DFT results

Compound, Space group, Functional, Remark, Result
Y3AlSe2, Immm, DFT (LDA), -, conventional cell volume (Z = 2) 279.4 Å³
Ir7O48Sr24Y, #2, DFT (r2SCAN), -, unit cell volume 1147 Å³; number of atoms in the cell 80
CoRh5, #123, DFT (r2SCAN), doubtful, volume of the conventional unit cell (6 atoms) 80.13 Å³
h-ErMnO3, -, PBE+U, -, conventional cell volume (Z = 6) 377.1 Å³
InN4Y3, #221, SevenNet-0 (machine-learned potential), -, volume of the unit cell (8 atoms) 115.2 Å³; volume per atom 14.41 Å³
C8Lu6Ta3, #162, DFT (r2SCAN), -, unit cell volume 237.1 Å³; number of formula units Z 1; volume per atom 13.95 Å³
BNi6Si2, #189, DFT (LDA), -, conventional cell volume 86.90 Å³; number of atoms in the cell 9
CsRbSe3, Cmc21, r2SCAN+rVV10, -, conventional cell volume (20 atoms) 699.2 Å³
ordered In0.5Al0.5Sb0.5As0.5, #156, optB86b-vdW, -, volume of the conventional unit cell 117.2 Å³; number of atoms in the cell 4
B2O8Sn4Zn, #81, DFT (r2SCAN), -, cell volume (15 atoms) 257.9 Å³
F8Na3Nb, #15, DFT (r2SCAN), -, cell volume 584.2 Å³; number of formula units Z 4
Ge2S3Se3Sn4, #10, DFT-PBEsol, -, cell volume 279.7 Å³; number of formula units Z 1
Cr3V, #63, PET-OMat-S (machine-learned potential), -, unit cell volume (16 atoms) 190.6 Å³; volume per atom 11.91 Å³
S2Se2SnTi, #44, DFT-PBEsol, -, volume of the unit cell (Z = 4) 547.6 Å³
O5Ta2, #59, DFT-PBEsol, -, unit-cell volume (14 atoms) 193.5 Å³
Al2B3Be3O18P3, #190, hybrid DFT (HSE06), -, unit cell volume 584.1 Å³; number of atoms in the cell 58
GaRhSr2, #160, DFT-PBEsol, -, "cell volume (hexagonal axes, Z = 3) 380.8 Å³"
Se3Sr, #7, r2SCAN+rVV10, -, volume of the conventional unit cell 226.0 Å³; number of atoms in the cell 8; volume per atom 28.25 Å³
AgCuHf, #107, WC, -, unit-cell volume 97.09 Å³; number of formula units Z 2
AgInSnZr, #47, OFR2, -, unit-cell volume 82.05 Å³; number of formula units Z 1
o-C3Fe7, #62, r2SCAN0, it relaxed far from the starting structure, volume of the unit cell 414.8 Å³; number of formula units Z 4
Al3InN6Sc2, #157, PET-OMat-S+D3(BJ) (machine-learned potential), -, unit cell volume 150.3 Å³; number of formula units Z 1
CrF4Rb, #123, r2SCAN+rVV10, -, volume of the unit cell 91.92 Å³; number of formula units Z 1
Al4AuFe2Rh5, #139, MACE-MPA-0 (machine-learned potential), doubtful: it relaxed to a cell whose proportions differ from the given one's by over 8%, unit cell volume (Z = 2) 335.8 Å³; volume per atom 13.99 Å³